First-principles data

Formula, Theory, Remark, Result
"PtCoO2(0001) covered by Ti(0001), lattice match 3", r2SCAN+rVV10, -, ideal work of separation 8.67 J m⁻²; shortest interatomic distance across the interface 2.64 angstrom; ΔΦ (Ti relative to PtCoO2) -0.376 eV
monoclinic HfO2(111) covered by AgCu2PS4(010), r2SCAN+rVV10, -, ideal work of separation 0.65 J m⁻²; shortest interatomic distance across the interface 2.01 angstrom; potential step due to the interface dipole 0.22 eV
"R-3m Ba3Nb2O8(01-15) on P63/mmc MoSe2(0001), fit 2", r2SCAN+rVV10, -, ideal work of separation 0.379 J m⁻²; shortest interatomic distance across the interface 2.94 angstrom; potential step due to the interface dipole -0.152 eV
Pd(111) covered by LuIr2(111), r2SCAN+rVV10, -, ideal work of separation 4.50 J m⁻²; shortest interatomic distance across the interface 2.43 angstrom; ΔΦ (LuIr2 relative to Pd) -1.35 eV
Bi(0001) on LaOBr(001) (matlockite structure), r2SCAN+rVV10, this method failed a lab check: a work of adhesion's change between two substrates, "ideal work of separation 0.26 J m⁻²; min(W_sep, 2γ_metal) 0.26 J m⁻²; contact angle (CA) 100 degrees"
HgF2(100) covered by ScAs(100), r2SCAN+rVV10, this method failed a lab check: work of separation, ideal work of separation 2.94 J m⁻²
Zr3GeO8(001) covered by ZnSiN2(010), r2SCAN+rVV10, -, ideal work of separation 3.00 J m⁻²; shortest interatomic distance across the interface 1.68 angstrom; potential step due to the interface dipole -0.28 eV
ThGe(100) covered by monoclinic MoTe2(001), r2SCAN+rVV10, -, ideal work of separation 0.77 J m⁻²; shortest interatomic distance across the interface 3.13 angstrom; ΔΦ (MoTe2 relative to ThGe) 0.94 eV
CaZnF4(112) covered by YI3(0001), r2SCAN+rVV10, -, ideal work of separation 0.228 J m⁻²; shortest interatomic distance across the interface 3.12 angstrom; potential step due to the interface dipole -0.484 eV
Al(111) covered by ScPd3(111), r2SCAN+rVV10, -, ideal work of separation 3.89 J m⁻²; shortest interatomic distance across the interface 2.53 angstrom; ΔΦ (ScPd3 relative to Al) 0.395 eV
ScNiBi(110) covered by LiZnN(110), r2SCAN+rVV10, -, ideal work of separation 1.68 J m⁻²; shortest interatomic distance across the interface 1.98 angstrom; potential step due to the interface dipole -0.84 eV
SrS(100) covered by Sr2Si(001), r2SCAN+rVV10, -, ideal work of separation 0.657 J m⁻²; shortest interatomic distance across the interface 2.95 angstrom; potential step due to the interface dipole 0.349 eV
Ru(0001) covered by Nb3Ge(111), r2SCAN+rVV10, -, ideal work of separation 4.36 J m⁻²; shortest interatomic distance across the interface 2.47 angstrom; ΔΦ (Nb3Ge relative to Ru) -1.48 eV
CaS(100) covered by Li2O(111), r2SCAN+rVV10, -, ideal work of separation 0.451 J m⁻²; shortest interatomic distance across the interface 2.43 angstrom; potential step due to the interface dipole -1.12 eV
F-43m YPtSb(110) on Fm-3m NaI(100), r2SCAN+rVV10, -, ideal work of separation 0.521 J m⁻²; shortest interatomic distance across the interface 3.01 angstrom; potential step due to the interface dipole 1.24 eV
GeSb2Te4(0001) covered by LuNbO4(010), r2SCAN+rVV10, -, ideal work of separation 0.32 J m⁻²; shortest interatomic distance across the interface 3.22 angstrom; potential step due to the interface dipole 0.21 eV
Mo2C(010) covered by Rh(111), r2SCAN+rVV10, -, ideal work of separation 5.17 J m⁻²; shortest interatomic distance across the interface 2.04 angstrom; ΔΦ (Rh relative to Mo2C) 0.83 eV
BaGeO3(001) covered by ScNi2(111), r2SCAN+rVV10, this method failed a lab check: work of separation, ideal work of separation 1.06 J m⁻²
WC(10-11) covered by Ir4Si5(001), r2SCAN+rVV10, -, ideal work of separation 3.95 J m⁻²; shortest interatomic distance across the interface 1.88 angstrom; ΔΦ (Ir4Si5 relative to WC) 0.0656 eV
AgTcO4(001) covered by Sr3BiN(100), r2SCAN+rVV10, -, ideal work of separation 1.44 J m⁻²; shortest interatomic distance across the interface 1.38 angstrom; potential step due to the interface dipole -3.30 eV
AgMg(110) on Ti-ended Ti2AlN(0001) (211 MAX structure), r2SCAN+rVV10, -, "ideal work of separation 3.19 J m⁻²; min(W_sep, 2γ_metal) 2.18 J m⁻²; contact angle (CA) 0 degrees; metal–substrate distance 2.40 angstrom"
Cr(110) coating on baddeleyite-type ZrO2(111), r2SCAN+rVV10, this method failed a lab check: a work of adhesion's change between two substrates, "ideal work of separation 1.86 J m⁻²; min(W_sep, 2γ_metal) 1.86 J m⁻²; contact angle (CA) 114 degrees"
PoO2(110) covered by Pd4Se(110), r2SCAN+rVV10, this method failed a lab check: work of separation, ideal work of separation 1.25 J m⁻²
P41212 SiO2(100) on P63mc CdSe(11-20), r2SCAN+rVV10, -, ideal work of separation 1.04 J m⁻²; shortest interatomic distance across the interface 2.15 angstrom; potential step due to the interface dipole 2.46 eV